Calculated properties

orthorhombic CoP (#62) | r2SCAN meta-GGA | average net Bader charge per Co atom 0.25 e | average net Bader charge per P atom -0.25 e
tetragonal AlIn2P3 (#119), (001) facet, terminated by half a plane of In, with P and Al beneath, from the bulk band edges | r2SCAN meta-GGA | E_vac − E_CBM 3.20 eV
NaInCr2O8·2H2O (C2/m), holes | HSE06 + SOC | maximum S²σ/τ at 300 K 14 ×10¹⁰ W/(m K² s) | maximum S²σ/τ at 600 K 28 ×10¹⁰ W/(m K² s) | maximum S²σ/τ at 900 K 34 ×10¹⁰ W/(m K² s)
tetragonal AlGe3Ir4La2 (#115) | r2SCAN meta-GGA | interband ε2 at 3 eV 15 | interband ε2 at 5 eV 9.3
trigonal GaGeO3 (#162), uniaxial [11-20] strain of -3.6%, laterally clamped | DFT (PBEsol) | min. optical phonon freq. at Γ (imag. as negative) 139.4 cm-1 | ⟨ε∞⟩ 4.014 | orientationally averaged refractive index in the long-wavelength limit 2.003
orthorhombic AgBF4 (#62) | r2SCAN meta-GGA (remark: without LO-TO splitting) | maximum zone-center phonon frequency (no LO-TO splitting) 1154 cm-1
orthorhombic Lu2S2Te (#71), gap: HSE06, wavelength: 589, thickness: 500 | r²SCAN with spin-orbit coupling, by independent particles and with the shift to HSE06's gap | variation of the optical absorption onset with polarisation (SOC included) 0.16 eV | linear absorption coefficient at a wavelength of 589 nm including spin-orbit effects 0 per μm | upper limit of solar power conversion efficiency (PCE) for a 500 nm film with SOC included 6.1 % | high-frequency dielectric constant in the independent-particle approximation with spin-orbit coupling 6.53
MgO2H2(0001) deposited on CuInS2(101) | r²SCAN+rVV10 with HSE06 band edges | valence band offset Ev(film) − Ev(substrate) 0.153 eV | conduction band offset Ec(film) − Ec(substrate) 5.51 eV
tetragonal CuInTi2 (#139) | r2SCAN meta-GGA | average net Bader charge per Ti atom 0.70 e | average net Bader charge per Cu atom -0.64 e | average net Bader charge per In atom -0.76 e
tetragonal AlNi5Sc4 (#123) | r2SCAN meta-GGA | modulus of elasticity in shear 50.0 GPa | Young's modulus (Y) 132 GPa | Poisson's ratio (μ) 0.32 | mass per unit volume 5.60 g/cm³ | bulk modulus of elasticity 124 GPa | AU 0.21
orthorhombic AuLaO3 (#57) | GW (G₀W₀@r²SCAN) | calculated smallest direct band-gap energy Eg,dir 3.69 eV | spectral weight of the quasiparticle peak at the VBM 0.75 | QP weight at the CBM 0.77 | calculated band-gap energy (incl. SOC) 3.64 eV | calculated direct band gap with SOC 3.64 eV
rocksalt BZr (#225) | r2SCAN meta-GGA | average volume per atom 14.8 Å^3/atom
Cr3C(001)/V2O5(001) contact | r²SCAN+rVV10 with HSE06 band edges (remark: this method failed a lab check: a barrier's change between two metals on one substrate) | Schottky barrier height for electrons 0.28 eV | Schottky barrier height for holes 2.55 eV
cubic Rh3Sc (#221), (111) facet, 4.5 Å slab | rVV10 | WF 4.68 eV
EuBN2 (R-3c) | r2SCAN meta-GGA | average net Bader charge per Eu atom 1.81 e | average net Bader charge per B atom 2.23 e | average net Bader charge per N atom -2.02 e
tetragonal ordered Mg0.25Cd0.25Zn0.5S (#82) | r2SCAN meta-GGA | mass per unit volume 3.79 g/cm³ | energy relative to competing phases 17 meV per atom | cohesive energy per atom 3.29 eV per atom